First-principles data

PBEsol run on orthorhombic TaNb2MoCo2 (Fmm2, No. 42) finished: unit cell volume (24 atoms) = 352.6 Å³, volume per atom = 14.69 Å³
rigid-ion Morse (force field) run on orthorhombic perovskite ZnGeO3 finished: unit cell volume (Z = 4) = 185.6 Å³
Stillinger-Weber (force field) run on rhombohedral HgZnS2 (R3m, No. 160) finished: unit cell volume (hexagonal axes) = 267.8 Å³, number of formula units Z = 3
HSE12s+SOC run on ScAsSb (P4/nmm) finished: unit cell volume (6 atoms) = 136.1 Å³, volume per atom = 22.69 Å³
MACE-MPA-0 (machine-learned potential) run on trigonal SnO2 (P3121, No. 152) finished: unit cell volume = 174.2 Å³, number of atoms in the cell = 9
r2SCAN run on cubic Ta2ReRu (Fm-3m, No. 225) finished: unit cell volume (16 atoms) = 255.0 Å³
mBEEF run on ZrCoGa5 (P4/mmm) finished: unit cell volume = 110.3 Å³, number of formula units Z = 1, volume per atom = 15.76 Å³
PBEsol run on tetragonal Zr2Sn2FeCo (P4212, No. 90) finished: unit cell volume (12 atoms) = 208.1 Å³